Calculated properties

compound & space group & system & theory & cleavage energy [J/m2] \\
\hline
ordered Sn$_{0.5}$Ge$_{0.5}$Se$_2$ & P2/m & ultrathin sheet, 4L & PBE+D3(BJ) & 0.39 \\
ordered InSe$_{0.5}$S$_{0.5}$ & P6$_3$mc & ultrathin sheet, 2L & rVV10 & 0.32 \\
SnPtSe$_4$ & C2/m & ultrathin sheet, thickness 1 layer & vdW-DF & 0.24 \\
NbSe$_2$ & P6$_3$/mmc & ultrathin sheet, 3L & PBE+D3(BJ) & 0.58 \\